DFT results

According to r2SCAN, orthorhombic Hf3CP (Cmcm) has a main component V_zz of the EFG tensor at C of -0.57 ×10²¹ V/m², a C-site field-gradient asymmetry parameter of 0.37, a main component V_zz of the EFG tensor at P of -3.18 ×10²¹ V/m² and a P-site field-gradient asymmetry parameter of 0.42.

At the r2SCAN+rVV10 level, trigonal AgYSrCl6 (P-31c) shows a main component V_zz of the EFG tensor at Ag of 0.32 ×10²¹ V/m², an Ag-site field-gradient asymmetry parameter of 0.00, a main component V_zz of the EFG tensor at Sr of 0.166 ×10²¹ V/m², a Sr-site field-gradient asymmetry parameter of 0.00, a magnitude of the Sr quadrupole coupling constant of 1.22 MHz and a highest zero-field quadrupole resonance frequency of the Sr nuclei of 0.204 MHz.

According to r2SCAN+U, Sr2FeTaO6 (Fm-3m) has a main component V_zz of the EFG tensor at Sr of 0.00 ×10²¹ V/m², a main component V_zz of the EFG tensor at Fe of 0.00 ×10²¹ V/m², a main component V_zz of the EFG tensor at Ta of -0.117 ×10²¹ V/m², a Ta-site field-gradient asymmetry parameter of 0.00, a magnitude of the Ta quadrupole coupling constant of 8.95 MHz and a highest zero-field quadrupole resonance frequency of the Ta nuclei of 1.92 MHz.

At the r2SCAN level, BaAg2Sn2 (C2/m) shows a main component V_zz of the EFG tensor at Ba of 2.05 ×10²¹ V/m², a Ba-site field-gradient asymmetry parameter of 0.02, a magnitude of the Ba quadrupole coupling constant of 11.7 MHz, a highest zero-field quadrupole resonance frequency of the Ba nuclei of 5.84 MHz, a main component V_zz of the EFG tensor at Ag of -0.94 ×10²¹ V/m² and an Ag-site field-gradient asymmetry parameter of 0.19.

At the r2SCAN level, orthorhombic Pt2CoNb (Pmmn) shows a main component V_zz of the EFG tensor at Nb of 3.44 ×10²¹ V/m², a Nb-site field-gradient asymmetry parameter of 0.54, a magnitude of the Nb quadrupole coupling constant of 26.6 MHz, a highest zero-field quadrupole resonance frequency of the Nb nuclei of 4.33 MHz and a main component V_zz of the EFG tensor at Co of 0.86 ×10²¹ V/m².

At the r2SCAN level, orthorhombic Gd4GeO8 (Pnma) shows a main component V_zz of the EFG tensor at Ge of 3.19 ×10²¹ V/m², a Ge-site field-gradient asymmetry parameter of 0.20, a magnitude of the Ge quadrupole coupling constant of 15.1 MHz and a highest zero-field quadrupole resonance frequency of the Ge nuclei of 2.51 MHz.

According to r2SCAN, Ti4Mo2C3As3 (C2/c) has a main component V_zz of the EFG tensor at Mo of 1.72 ×10²¹ V/m², a Mo-site field-gradient asymmetry parameter of 0.93, a magnitude of the Mo quadrupole coupling constant of 0.915 MHz and a highest zero-field quadrupole resonance frequency of the Mo nuclei of 0.245 MHz.

At the r2SCAN+rVV10 level, trigonal InGeTe3 (P-31m) shows a main component V_zz of the EFG tensor at In of -1.14 ×10²¹ V/m², an In-site field-gradient asymmetry parameter of 0.00, a magnitude of the In quadrupole coupling constant of 21.3 MHz, a highest zero-field quadrupole resonance frequency of the In nuclei of 3.55 MHz, a main component V_zz of the EFG tensor at Ge of -4.78 ×10²¹ V/m² and a Ge-site field-gradient asymmetry parameter of 0.00.